Simulation summary

[r2SCAN+rVV10] PuCl2 (P-3m1, #164): net spin moment = 2.00 μB per atom
[DFT-r2SCAN] Y12ScIn3 (P4/mmm): net spin moment = 0.39 μB per atom
[DFT-r2SCAN] Y2Co3Ga (P63/mmc, #194): net spin moment = 0.66 μB per atom
[DFT-r2SCAN] LaSc2Ag (P4mm, #99): net spin moment = 0.36 μB per atom
[DFT-r2SCAN] Hf26N35 (C2/m, #12): net spin moment = 0.00 μB per atom
[DFT-r2SCAN] Gd11Y5O24 (C2): net spin moment = 0.17 μB per atom
[DFT-r2SCAN] CuV2S4 (Fd-3m, #227): net spin moment = 0.43 μB per atom
[DFT-r2SCAN] La5Ni2In4 (Pbam, #55): net spin moment = 0.03 μB per atom